DFT results

crystal & space group & functional & remark & B/G ratio & longitudinal wave speed c_L [km s⁻¹] & transverse elastic wave velocity v_t [km s⁻¹] & average speed of sound [km s⁻¹] & Debye temperature θ_D [K] & amorphous limit of the lattice thermal conductivity [W/(m·K)] \\
\hline
CaPd2PtB (calcium palladium platinum boride) & #99 & DFT-r2SCAN & metallic, and in good metals electrons carry most of the heat & 4.13 & 4.40 & 1.88 & 2.13 & 253 & 0.73 \\
Y2MgIr3Si4 (yttrium magnesium iridium silicide) & #115 & DFT-r2SCAN & metallic, and in good metals electrons carry most of the heat & 2.83 & 5.14 & 2.52 & 2.83 & 326 & 0.85 \\